With r2SCAN, we obtain for tin-site zinc in rutile SnO<sub>2</sub> [P4<sub>2</sub>/mnm] a trap level E<sub>t</sub> − E<sub>v</sub> (+1/0) of -0.19 eV, a trap level E<sub>t</sub> − E<sub>v</sub> (0/-1) of 0.19 eV and a trap level E<sub>t</sub> − E<sub>v</sub> (-1/-2) of 0.67 eV.

With rigid-ion Morse (force field), we obtain for ordered Al<sub>2</sub>Ge<sub>0.5</sub>Si<sub>0.5</sub>O<sub>5</sub> [Amm2] (remark: doubtful: it relaxed to a cell whose proportions differ from the given one's by over 8%) a min. optical phonon freq. at Γ (imag. as negative) of 85.39 cm-1.

With r²SCAN+rVV10, we obtain for C<sub>12</sub>H<sub>16</sub>N<sub>6</sub>NiO<sub>2</sub>S<sub>2</sub> [P-1] a Ni 3d electron count per atom (filled states) of 8.2, a barycentre of the filled part of the Ni 3d band referenced to the valence band edge E<sub>v</sub> of -1.65 eV, a C 2p electron count per atom (filled states) of 2.5, a barycentre of the filled part of the C 2p band referenced to the valence band edge E<sub>v</sub> of -5.25 eV, an O 2p electron count per atom (filled states) of 5.0 and a barycentre of the filled part of the O 2p band referenced to the valence band edge E<sub>v</sub> of -4.94 eV.

With PBEsol, we obtain for CaZrSi2O7 [C2] a min. optical phonon freq. at Γ (imag. as negative) of 82.81 cm-1, an average high-frequency dielectric constant of 3.411 and a directionally averaged long-wavelength refractive index of 1.847. In the lab, it shows a refractive index of 1.736 (gittinsite, at 589 nm).

With r2SCAN, we obtain for ordered Zr<sub>0.5</sub>Ti<sub>0.5</sub>B<sub>2</sub> [P6/mmm] a real part of the dielectric function at 633 nm of 1.0 and an Im(ε) at 633 nm of 24.

Calculations on PtIr<sub>2</sub>Mo<sub>2</sub>B<sub>5</sub> [Imm2] with r2SCAN yield an interband contribution to ε<sub>2</sub> at 3 eV of 18 and an interband contribution to ε<sub>2</sub> at 5 eV of 12.

With r2SCAN, we obtain for AlY<sub>3</sub> [Pm-3m] an Y 4d projected DOS at the Fermi level (states/eV per Y atom) of 0.90 and an Al 3p projected DOS at the Fermi level (states/eV per Al atom) of 0.16.

With r2SCAN, we obtain for Co6Ge2C [P4/mmm] a bare conduction-electron plasma energy E<sub>p</sub> of 3.44 eV, a smallest principal Drude plasma energy ħω_p of 3.35 eV, a lowest plasmon energy of 18.35 eV, a solar absorptance of an opaque sample of 45 %, a luminous transmittance of a 10 nm thick film of 21 % and a hyperbolic bandwidth of 0.00 eV.